First-principles data

crystal, symmetry, case, theory, r²SCAN adsorption energy of CH3 [eV]
Pd3Se2 (110) surface, Cmcm, slab: large, r2SCAN, 1.08